First-principles data

Compound & Space group & Method & Result \\
\hline
V2SiO4 & Fd-3m & GGA-PBE & cell volume (56 atoms) 557.2 Å³ \\
Ga4Se3Te3 & Cm & HSE06+D3 & conventional cell volume 559.3 Å³; number of atoms in the cell 20; volume per atom 27.97 Å³ \\
Ba2RuO3(BO3) & P4bm & r²SCAN & cell volume 265.4 Å³; number of formula units Z 2 \\
RbTlCu4Cl4I2 & Pm & SG4 & unit cell volume (Z = 1) 308.1 Å³ \\